Compound & Symmetry & System & Functional & Result \\
\hline
HfFe4Ir & F-43m & - & r²SCAN & energy above hull 95 meV/atom; cohesive energy 5.61 eV/atom; states at Fermi level 0.68 per eV per atom; unenhanced Sommerfeld coefficient 9.66 mJ/(mol K²); density 12.2 g/cm³; formation energy with spin-orbit coupling -0.262 eV/atom \\
indium(II) oxide (InO) & I4/mmm, No. 139 & - & r²SCAN & vibrational entropy (50 K) 5.0 J/(mol K); vibrational entropy (100 K) 15.2 J/(mol K); vibrational entropy (200 K) 34.6 J/(mol K); vibrational entropy (298 K) 50.0 J/(mol K); vibrational entropy (600 K) 81.6 J/(mol K); vibrational entropy (1000 K) 106.4 J/(mol K) \\
La₂MgAg₄Ga₃ & P4̄m2, No. 115 & - & r²SCAN & energy above hull 93 meV/atom; cohesive energy 3.34 eV/atom; states at Fermi level 0.69 per eV per atom; unenhanced Sommerfeld coefficient 16.2 mJ/(mol K²); density 7.20 g/cm³ \\
RbSb(SO₄)F₂ & Pna2₁, No. 33 & - & r²SCAN & isochoric heat capacity (50 K) 59.4 J/(mol K); isochoric heat capacity (100 K) 99.9 J/(mol K); isochoric heat capacity (200 K) 142.2 J/(mol K); isochoric heat capacity (298 K) 167.4 J/(mol K); isochoric heat capacity (600 K) 202.5 J/(mol K); isochoric heat capacity (1000 K) 215.1 J/(mol K) \\
BaAu2SnS4 & C2221 & - & r²SCAN+rVV10 & vibrational entropy (50 K) 59.2 J/(mol K); vibrational entropy (100 K) 130.4 J/(mol K); vibrational entropy (200 K) 233.6 J/(mol K); vibrational entropy (298 K) 304.8 J/(mol K); vibrational entropy (600 K) 439.2 J/(mol K); vibrational entropy (1000 K) 539.2 J/(mol K) \\
ScMnCo & Imma, No. 74 & - & r²SCAN & energy above hull 6 meV/atom; cohesive energy 4.23 eV/atom; states at Fermi level 0.56 per eV per atom; unenhanced Sommerfeld coefficient 3.99 mJ/(mol K²); density 5.85 g/cm³ \\
Sr₂GeSe₂S₂ & P2₁/m, No. 11 & - & r²SCAN+rVV10 & vibrational entropy (50 K) 41.3 J/(mol K); vibrational entropy (100 K) 105.0 J/(mol K); vibrational entropy (200 K) 199.5 J/(mol K); vibrational entropy (298 K) 262.5 J/(mol K); vibrational entropy (600 K) 380.1 J/(mol K); vibrational entropy (1000 K) 468.3 J/(mol K) \\
ZrRuCo₄ & F4̄3m, No. 216 & +2% biaxial strain in the (001) plane & PBEsol+DMFT & electronic heat capacity coefficient γ 75.78 mJ/(mol K²) \\
Ba₂AuZn₃Al₄ & P4̄m2, No. 115 & - & r²SCAN & energy above hull 57 meV/atom; cohesive energy 2.96 eV/atom; states at Fermi level 0.48 per eV per atom; unenhanced Sommerfeld coefficient 11.2 mJ/(mol K²); density 5.69 g/cm³; formation energy with spin-orbit coupling -0.343 eV/atom \\
LiPmSmZn & P4mm & - & r²SCAN & states at Fermi level 0.80 per eV per atom; unenhanced Sommerfeld coefficient 7.52 mJ/(mol K²); density 5.92 g/cm³; net moment without 4f moments 0.34 μB per formula unit \\
Ti₂SSeTe₂ & P3m1, No. 156 & -3.6% biaxial strain in the (0001) plane & PBEsol+DMFT & electronic heat capacity coefficient γ 8.292 mJ/(mol K²) \\
La₂OTe₂ & Ibam, No. 72 & - & r²SCAN+rVV10 & vibrational entropy (50 K) 31.0 J/(mol K); vibrational entropy (100 K) 81.0 J/(mol K); vibrational entropy (200 K) 151.0 J/(mol K); vibrational entropy (298 K) 197.0 J/(mol K); vibrational entropy (600 K) 281.5 J/(mol K); vibrational entropy (1000 K) 344.5 J/(mol K) \\
CrWB₈ & Pmn2₁, No. 31 & at 8 GPa & PBEsol+DMFT & electronic heat capacity coefficient γ 2.66 mJ/(mol K²) \\
YRh₂GaSi & P4/nmm, No. 129 & - & PBEsol+DMFT & electronic heat capacity coefficient γ 7.050 mJ/(mol K²) \\
BaLa₂Co₃O₉ & P3̄, No. 147 & - & r²SCAN+U & energy above hull 48 meV/atom; states at Fermi level 0.08 per eV per atom; unenhanced Sommerfeld coefficient 3.0 mJ/(mol K²); density 7.01 g/cm³ \\
FeIr₂Rh & I4̄m2, No. 119 & at 4 GPa & PBEsol+DMFT & electronic heat capacity coefficient γ 35.156 mJ/(mol K²) \\